{"compound": "epitaxial SrTi0.25Zr0.75O3/Ge(001) stack, with 0 added O atoms", "method": "r²SCAN+rVV10", "remark": "it rests on a soft mode; an idealized interface; not checked against measurements", "inverse interface capacitance with relaxed ions [m²/F]": 8.0, "added equivalent oxide thickness with relaxed ions [Å]": 2.8}
{"compound": "LaYO3(001)/Cu(110) stack", "method": "r²SCAN+rVV10", "remark": "it rests on a soft mode; an idealized interface; this method failed its lab check", "inverse interface capacitance with relaxed ions [m²/F]": 0.5, "added equivalent oxide thickness with relaxed ions [Å]": 0.2}